Simulation summary

* double perovskite Nd2CoMnO6: r2SCAN+U shifted to the HSE06 gap (remark: 4f levels left out) computed absorption edge offset above Eg 0.53 eV, energy at which direct absorption first reaches 10 per micrometre 3.03 eV, direct contribution to the absorption coefficient at 589 nm 0.00 per μm, theoretical maximum power conversion efficiency of a 0.5 μm thick solar cell from direct absorption 3.7 %